{"formula": "CsAu₅Ga₉", "sg": "P6₃/mmc", "xc": "DFT-r2SCAN", "Drude plasma frequency [eV]": 3.81, "rms electron group velocity at EF [×10⁵ m/s]": 6.03, "figure of merit ρ0λ [×10⁻¹⁶ Ω m²]": 22.4, "lowest Drude plasma frequency [eV]": 3.67, "plasma frequency along the direction where it is highest [eV]": 4.07, "ρ0λ along the best axis [×10⁻¹⁶ Ω m²]": 20.2}
{"formula": "NiPdCuSn", "sg": "F4̄3m", "xc": "DFT-r2SCAN", "Drude plasma frequency [eV]": 7.16, "rms electron group velocity at EF [×10⁵ m/s]": 7.93, "figure of merit ρ0λ [×10⁻¹⁶ Ω m²]": 7.63}
{"formula": "Hf3PtAl3Si2", "sg": "P-62m", "xc": "DFT-r2SCAN", "Drude plasma frequency [eV]": 3.26, "rms electron group velocity at EF [×10⁵ m/s]": 3.24, "figure of merit ρ0λ [×10⁻¹⁶ Ω m²]": 18.3, "lowest Drude plasma frequency [eV]": 2.60, "plasma frequency along the direction where it is highest [eV]": 3.54, "ρ0λ along the best axis [×10⁻¹⁶ Ω m²]": 17.2}
{"formula": "La₄SiSbS₂", "sg": "P2/m", "xc": "r2SCAN+rVV10", "Drude plasma frequency [eV]": 3.17, "rms electron group velocity at EF [×10⁵ m/s]": 6.21, "figure of merit ρ0λ [×10⁻¹⁶ Ω m²]": 30.5, "lowest Drude plasma frequency [eV]": 3.08, "plasma frequency along the direction where it is highest [eV]": 3.25, "ρ0λ along the best axis [×10⁻¹⁶ Ω m²]": 29.0}